We ran r²SCAN on Sr3Pt3Sn (Cmcm) and found that its states at the Fermi level per eV per atom of its element (Sr 4d) is 0.42, its states at the Fermi level per eV per atom of its element (Pt 5d) is 0.38, its states at the Fermi level per eV per atom of its element (Sn 5s) is 0.050 and its states at the Fermi level per eV per atom of its element (Sn 5p) is 0.99.

We ran r²SCAN on Mg3RhBi (Pm) and found that its states at Fermi level with spin-orbit coupling is 0.32 per eV per atom.

When cesium hexafluorozirconate (Cs2ZrF6) (P-3m1) is calculated with GGA-PBEsol, the lowest optical phonon at the zone centre (negative if imaginary) is 52.63 cm⁻¹.

When TlAlVF6 (Imma) is calculated with r²SCAN+U, the electron effective mass is 1.60 electron masses.